Task: estimate the DFT-HSE06 result for Sb on Ge's site in Ca2Ge7O16 in P-4b2 (site 8i at 0.07 0.19 0.49).
Answer: transition level above valence band (+1/-1) 3.82 eV and transition level below conduction band (+1/-1) 1.28 eV

Q: What does DFT-HSE06 give for a niobium-on-magnesium antisite defect in columbite-type MgNb2O6 (remark: further charges may be stable)?
A: The transition level above valence band (0/-1) is 4.49 eV, the transition level below conduction band (0/-1) is 0.82 eV, the transition level above valence band (-1/-3) is 4.52 eV and the transition level below conduction band (-1/-3) is 0.79 eV.

Task: estimate the DFT-HSE06 result for nitrogen replacing tellurium in monoclinic AgInTeSe in Cc, no. 9.
Answer: transition level above valence band (0/-1) 0.04 eV and transition level below conduction band (0/-1) 0.88 eV

Task: estimate the DFT-HSE06 result for a vacancy on the barium sublattice in cubic barium zirconium titanium oxide (Ba2ZrTiO6) in Fm-3m, no. 225.
Answer: transition level above valence band (+2/+1) 0.54 eV and transition level below conduction band (+2/+1) 3.32 eV

Task: estimate the DFT-HSE06 result for Li on Cd's site in CdSe in P63mc (site 2b at 1/3 2/3 0.25) (remark: further charges may be stable).
Answer: transition level above valence band (+1/-1) 0.18 eV and transition level below conduction band (+1/-1) 1.37 eV

Task: estimate the DD-RSH-CAM result for a vacancy on the copper sublattice in tetragonal copper magnesium gallium sulfide (CuMg2GaS4) in I-42m, no. 121 (remark: further charges may be stable).
Answer: transition level above valence band (0/-1) 1.87 eV and transition level below conduction band (0/-1) 2.09 eV

Task: estimate the r2SCAN with HSE06 band edges result for the hydrogen interstitial in orthorhombic platinum fluoride (PtF4) in Fdd2, no. 43.
Answer: transition level above valence band (+1/0) 1.69 eV and transition level below conduction band (+1/0) 1.74 eV

Task: estimate the r2SCAN+rVV10 with HSE06 band edges result for interstitial As in In3AlAs4 in P-43m (remark: further charges may be stable).
Answer: transition level above valence band (+3/+1) 0.22 eV and transition level below conduction band (+3/+1) 0.81 eV

Q: What does DFT-HSE06 give for the iron interstitial in melt-quenched amorphous O66.67Ti33.33 (mean of the individual site values) (remark: this method failed its lab check; a learned potential made the glass; the carrier often lies away from the defect)?
A: The transition level above valence band (+2/+1) is 3.46 eV, the transition level below conduction band (+2/+1) is 0.78 eV, the transition level above valence band (+1/0) is 3.64 eV and the transition level below conduction band (+1/0) is 0.60 eV.

Task: estimate the DFT-HSE06 result for carbon on a lattice site in fibrous red P (site multiplicity 2, Wyckoff letter i, coordinates 0.04, 0.1, 0.35).
Answer: transition level above valence band (0/-1) 1.04 eV and transition level below conduction band (0/-1) 1.30 eV

Task: estimate the r2SCAN+rVV10 with HSE06 band edges result for iron replacing aluminum in monoclinic aluminum tin selenide (Al4SnSe7) in Pc, no. 7 (site 2a: 0.5 0.07 0.0) (remark: further charges may be stable).
Answer: transition level above valence band (0/-1) 1.38 eV, transition level below conduction band (0/-1) 1.83 eV, transition level above valence band (-1/-2) 2.81 eV and transition level below conduction band (-1/-2) 0.40 eV

Task: estimate the DFT-HSE06 result for silicon replacing nitrogen in 4H-AlN (site 2a: 0 0 0.31) (remark: further charges may be stable).
Answer: transition level above valence band (0/-1) 2.98 eV and transition level below conduction band (0/-1) 2.33 eV